First-principles data

CsAgO (space group I4/mmm)
functional: r²SCAN
magnetic moment per atom: 0.0 μ_B/atom

Ba2CoSn (space group R3m)
functional: LDA
magnetic moment per atom: 0.0 μ_B/atom

HfV2O6 (space group C2/m)
functional: r2SCAN+U
magnetic moment per atom: 0.0 μ_B/atom

La17Sc6SbO36 (space group P1)
functional: HSE
magnetic moment per atom: 0.0 μ_B/atom

ZnVTe2 (space group C2)
functional: r2SCAN+rVV10
magnetic moment per atom: 0.8 μ_B/atom

Na2CrNpO6 (space group P21/c)
functional: r2SCAN+U
magnetic moment per atom: 0.3 μ_B/atom

Nb6InSn (space group Pm-3)
functional: r²SCAN
magnetic moment per atom: 0.1 μ_B/atom

Cs2Ce2Se3S (space group P3m1)
functional: r2SCAN+rVV10
magnetic moment per atom: 0.0 μ_B/atom

AgZr(BO3)2 (space group C2/c)
functional: r²SCAN
magnetic moment per atom: 0.0 μ_B/atom

V2O4F (space group Cc)
functional: r2SCAN+U
magnetic moment per atom: 0.0 μ_B/atom

B2 nickel titanium (space group Pm-3m)
functional: rev-vdW-DF2
magnetic moment per atom: 0.0 μ_B/atom

Nb2CoGe (space group P21/m)
functional: r²SCAN
magnetic moment per atom: 0.0 μ_B/atom

alpha-uranium disilicide
functional: MS2
magnetic moment per atom: 0.0 μ_B/atom

Rb2CaMn2Te4 (space group C2/m)
functional: r²SCAN
magnetic moment per atom: 0.0 μ_B/atom

B2 rhodium aluminide
functional: r²SCAN
magnetic moment per atom: 0.0 μ_B/atom

Li2FeF4 (space group I4/mmm)
functional: r2SCAN+U
remark: the magnetic order is undecided
magnetic moment per atom: 0.0 μ_B/atom